First-principles data

Compound; Symmetry; Theory; Result
strontium magnesium fluoride (SrMgF₄); Cmc2₁, orthorhombic; DFT (r2SCAN); "field gradient Vzz (Sr) 8.78 ×10²¹ V/m²; field gradient's asymmetry (Sr) 0.23; quadrupole coupling size (Sr) 64.7 MHz; highest NQR line (Sr) 10.7 MHz; field gradient Vzz (Mg) -0.168 ×10²¹ V/m²; field gradient's asymmetry (Mg) 0.26"
MnMo2Se4S2; Cc; r2SCAN+rVV10; "field gradient Vzz (Mn) 2.21 ×10²¹ V/m²; field gradient's asymmetry (Mn) 0.40; quadrupole coupling size (Mn) 17.6 MHz; highest NQR line (Mn) 5.13 MHz"